Compound	Symmetry	Theory	Result
monoclinic K$_4$NaLiB$_2$P$_4$	Cm	PBEsol+D3	cell volume V 592.2 Å³; number of atoms in the cell 24
tetragonal intermetallic ScAu$_2$	I4/mmm	r²SCAN	volume of the unit cell (6 atoms) 109.9 Å³
Nb7WCN5	Amm2, orthorhombic	SevenNet-l3i5 (machine-learned potential)	unit-cell volume 342.1 Å³; number of formula units Z 2; volume per atom 12.22 Å³
MoNbCN	P3m1	PET-OMAD-S (machine-learned potential)	unit cell volume 41.79 Å³; number of atoms in the cell 4; volume per atom 10.45 Å³
Ta4CoSi	I422	LDA	unit cell volume 182.4 Å³; number of formula units Z 2
tetragonal Na$_2$ZnSn$_4$Ge (sodium zinc tin germanide)	I$\bar{4}$2d	r²SCAN	volume of the conventional unit cell 853.4 Å³; number of atoms in the cell 32
trigonal W$_2$S$_3$Se	P3m1	r²SCAN+rVV10	volume of the unit cell 112.5 Å³; number of formula units Z 1
rhombohedral SbGaSe$_2$Te	R3m	PET-OMAD-S+D3(BJ) (machine-learned potential)	cell volume V (hexagonal axes, Z = 3) 358.0 Å³; volume per atom 23.87 Å³
trigonal GaOF	P$\bar{3}$	r²SCAN+rVV10	unit cell volume 194.4 Å³; number of atoms in the cell 18; volume per atom 10.80 Å³
La4PTe2Se	P2/m	r²SCAN+rVV10	volume of the unit cell 245.7 Å³; number of formula units Z 1; volume per atom 30.71 Å³
Cu3Au-type MnNi$_3$	-	PBEsol	conventional cell volume (4 atoms) 43.02 Å³; volume per atom 10.76 Å³
CaThIBr5	P1	rVV10	cell volume V (8 atoms) 295.4 Å³
orthorhombic In$_5$AsSb$_4$	Cmmm	PET-OMAD-S (machine-learned potential)	unit-cell volume (20 atoms) 524.5 Å³
HfV2N	Cmmm	r²SCAN	cell volume (Z = 2) 104.8 Å³
hexagonal MoO$_3$ (molybdenum oxide)	P6$_3$	r²SCAN	unit cell volume 97.80 Å³; number of atoms in the cell 8
rhombohedral KIrSe$_2$ (potassium iridium selenide)	R3m	r²SCAN	unit cell volume (hexagonal axes) 276.9 Å³; number of atoms in the cell 12
trigonal intermetallic ZrTa$_3$W$_8$	P3m1	PBEsol	conventional cell volume (12 atoms) 208.1 Å³
tetragonal BaZnSnSe$_4$ (barium zinc tin selenide)	P4mm	r²SCAN	unit cell volume (Z = 1) 192.9 Å³
hexagonal PtAl$_6$Si$_2$ (platinum aluminum silicide)	P$\bar{6}$2m	r²SCAN	unit cell volume (9 atoms) 144.6 Å³
rhombohedral Zr$_2$CS	R3m	SCAN	unit cell volume (hexagonal axes, Z = 3) 185.2 Å³
rhombohedral YMo$_6$Se$_8$ (yttrium molybdenum selenide)	R$\bar{3}$	r²SCAN	volume of the conventional unit cell (hexagonal axes, 45 atoms) 927.0 Å³; volume per atom 20.60 Å³
Li2CuTaTe4	P-42m, tetragonal	PET-OMat-S (machine-learned potential)	cell volume V 261.5 Å³; number of formula units Z 1
monoclinic VOF	P2$_1$/c	r²SCAN	cell volume 120.8 Å³; number of atoms in the cell 12; volume per atom 10.07 Å³
Zn2SSe	P-4m2	PET-OMAD-S (machine-learned potential)	conventional cell volume 82.96 Å³; number of formula units Z 1